Computed values

We ran PBEsol on SnO2 (C2/m) and found that its volume of the conventional unit cell is 338.7 Å³ and its number of atoms in the cell is 24.
We ran PBEsol on InN (P6_3/mmc) and found that its unit cell volume is 51.75 Å³ and its number of formula units Z is 2.
We ran PBEsol on Ir5RhAl6 (Cmmm) and found that its unit cell volume is 319.7 Å³ and its number of atoms in the cell is 24.
We ran PBEsol on MgY2Ga2 (P4/mbm) and found that its cell volume is 226.1 Å³ and its number of formula units Z is 2.
When Ba3HfZr2O9 (Cmmm) is calculated with MACE-MPA-0 (machine-learned potential), the volume of the unit cell is 457.1 Å³, the number of formula units Z is 2 and the volume per atom is 15.24 Å³.
When HgZnTe2 (P3m1) is calculated with LDA, the unit cell volume is 122.1 Å³ and the number of formula units Z is 1.
When Ce3Ga (Pm-3m) is calculated with r2SCAN, the volume of the conventional unit cell (Z = 1) is 103.8 Å³.
When AlTaW4 (Cmmm) is calculated with EAM (force field), the volume of the unit cell (12 atoms) is 198.8 Å³ and the volume per atom is 16.57 Å³.
We ran PBEsol on BaAu3Si (R3m) and found that its unit cell volume (hexagonal axes) is 338.7 Å³ and its number of atoms in the cell is 15.
When YNiHgGe2 (I-4m2) is calculated with SevenNet-l3i5 (machine-learned potential), the cell volume V (10 atoms) is 192.9 Å³.
When ThPtGa3 (I4mm) is calculated with r2SCAN, the conventional cell volume (10 atoms) is 193.9 Å³.
When GaBAs2 (R3m) is calculated with PBEsol, the unit cell volume (hexagonal axes) is 215.9 Å³, the number of atoms in the cell is 12 and the volume per atom is 17.99 Å³.
We ran PBEsol on wurtzite SnC and found that its unit cell volume (Z = 2) is 63.63 Å³ and its volume per atom is 15.91 Å³.
We ran PBEsol on MnCo2In3 (P4/mmm) and found that its cell volume V is 91.12 Å³ and its number of formula units Z is 1.
We ran LDA on stannite Cu2ZnSiS4 and found that its volume of the conventional unit cell (Z = 2) is 273.2 Å³ and its volume per atom is 17.08 Å³.
When WZrTa2Ge2 (I4mm) is calculated with HSE06, the unit-cell volume is 208.9 Å³ and the number of atoms in the cell is 12.